DFT results

With r2SCAN+rVV10, we obtain for Ag2ReBr6 (space group No. 148) a monolayer EA of 4.99 eV, a layer thickness z_max − z_min from atomic coordinates of 2.99 Å, a d_interlayer (bulk) of 5.90 Å and a d_min (interlayer, atom to atom) of 3.73 Å.